First-principles data

| Formula | Space group | Case | Method | Remark | Result |
|---|---|---|---|---|---|
| NaSn(C2O4)F·H2O | P-1, No. 2 | holes | r2SCAN+SOC | - | Seebeck coefficient α for a doping density of 1e+18/cm³ at 600 K 696 μV K⁻¹; Seebeck coefficient α for a doping density of 1e+19/cm³ at 600 K 498 μV K⁻¹; Seebeck coefficient α for a doping density of 1e+20/cm³ at 600 K 301 μV K⁻¹; Seebeck coefficient α for a doping density of 1e+21/cm³ at 600 K 110 μV K⁻¹ |
| V14MoAl | Cmmm | - | r2SCAN | - | electron occupation of the 3d subshell per vanadium atom 4.0; centre of gravity of the occupied V 3d states with respect to the Fermi energy -1.48 eV; electron occupation of the 4d subshell per molybdenum atom 5.5; centre of gravity of the occupied Mo 4d states with respect to the Fermi energy -2.27 eV; electron occupation of the 3p subshell per aluminum atom 2.7; centre of gravity of the occupied Al 3p states with respect to the Fermi energy -2.79 eV |
| (001) intermetallic CoAl6 surface | Cmcm, No. 63 | Al-terminated, with CoAl2 beneath | r2SCAN | - | E_vac − EF 4.33 eV |
| NiAgCuAl5 | P3m1 | - | PBEsol+DMFT | - | largest long-lived d-shell local moment in the paramagnetic state 0.008 Bohr magnetons; largest equal-time local magnetic moment of any d shell 0.931 Bohr magnetons; mass enhancement factor 1.018 |
| HfN(100)/1L-Bi2Se3 contact | - | - | r2SCAN+rVV10 | the sheet didn't stay whole | unrelaxed work of separation W_sep 2.39 J m-2; interlayer distance 2.72 Å; WF of the contact 2.27 eV; ΔE_vac on adding the sheet 2.32 eV |
| Mn2STe | Pmc21 | on the lattice of Mg2STe | r2SCAN | - | magnetic moment 2.50 μB/atom |
| TlCuTiSe3 (thallium copper titanium selenide) | P2_1/m, No. 11 | - | r2SCAN | - | enthalpy of formation -0.87 eV/atom |
| Na3In(PO4)2 | P21/c | - | r2SCAN | - | me*[010] 0.47 m₀; effective electron mass at 12° to the a direction 0.51 m₀; electron m* at 12° relative to the a–b plane normal 0.63 m₀ |
| KSr2O6I | R-3, No. 148 | - | PBEsol | - | lowest Γ-point phonon frequency excluding acoustic modes (imaginary reported as negative) 98.85 cm^-1; average electronic part of the relative permittivity 3.310; direction-averaged n(0) 1.819; ne − no 0.014 |
| intermetallic CuAuSn | F-43m, No. 216 | - | HSEsol | - | calculated electronic band gap 0.00 eV |
| BeO (beryllium oxide) | P4_2/mnm, No. 136 | Cu_{Be} defect, Δμ at the growth limit of lowest defect ΔHf | r2SCAN with HSE06 band edges | further charges may be stable | defect formation energy ΔHD,q (q = +1, EF = EV) 0.45 eV; defect formation energy ΔHD,q (q = 0, EF = EV) 2.06 eV; defect formation energy ΔHD,q (q = -1, EF = EV) 6.20 eV; defect formation energy ΔHD,q (q = -3, EF = EV) 23.04 eV |
| SrFe2O6 (strontium iron oxide) | P-31m, No. 162 | - | HSE06 | not the ground state | maximum spin magnetic moment on a single atom 2.535 Bohr magnetons |